## hexagonal Zr5Pb3S (P63/mcm), (0001) face, outermost layer Zr (out of Zr2S), subsurface Zr3Pb3 and, on the other side, outermost layer ZrS (out of Zr2S), subsurface Zr3Pb3
r2SCAN results
mean surface energy: 1.34 J/m²
mean tensile surface stress averaged over directions: 1.3 N/m